crystal & space group & theory & longest P–X distance (X = first-shell neighbor) [Å] \\
\hline
B₅N₃PAs & Imm2, no. 44 & DFT-HSE06 & 1.879 \\